Computed values

Calculations on the point defect Br_i in Sr6CaSnB6O18 in R-3 with the study of a defect (r2SCAN, against HSE06's band edges, with one trapped carrier's self-interaction removed) yield a defect formation energy for a midgap Fermi level, minimized over the allowed atomic chemical potentials of 3.52 eV and an interstitial E_f at EF = Eg/2 (elemental chemical potential) of 2.44 eV.
Calculations on the point defect C_As in Hg2As3Br in C2/c with the study of a defect (r2SCAN+rVV10, against HSE06's band edges) yield a defect formation energy for a midgap Fermi level, minimized over the allowed atomic chemical potentials of 2.80 eV.
Calculations on As on Mo's site in beta′-MoO3 in P21/c with the study of a defect (r2SCAN, against HSE06's band edges) yield a defect formation energy for a midgap Fermi level, minimized over the allowed atomic chemical potentials of 2.28 eV.
With the study of a defect (r2SCAN+rVV10, against HSE06's band edges), we obtain for the point defect Cu_i in Bi4GeSe7 in P-3m1 a defect formation energy for a midgap Fermi level, minimized over the allowed atomic chemical potentials of 0.39 eV and an interstitial E_f at EF = Eg/2 (elemental chemical potential) of 0.24 eV.
With the study of a defect (r2SCAN, against HSE06's band edges, with one trapped carrier's self-interaction removed), we obtain for the point defect Al_In in ordered In0.5Ga1.5O3 in P-1 a defect formation energy for a midgap Fermi level, minimized over the allowed atomic chemical potentials of 0.10 eV.
With the study of a defect (r2SCAN+rVV10, against HSE06's band edges), we obtain for Na on Mg's site in MgSnAsP in I212121 a defect formation energy for a midgap Fermi level, minimized over the allowed atomic chemical potentials of 1.49 eV.
With the study of a defect (r2SCAN+rVV10, against HSE06's band edges), we obtain for La on Ca's site in Ca3SiO in Pnma a defect formation energy for a midgap Fermi level, minimized over the allowed atomic chemical potentials of 0.49 eV.
Calculations on the point defect Si_P in Ca2P2Se6 in R-3 with the study of a defect (r2SCAN+rVV10, against HSE06's band edges) yield a defect formation energy for a midgap Fermi level, minimized over the allowed atomic chemical potentials of 0.51 eV.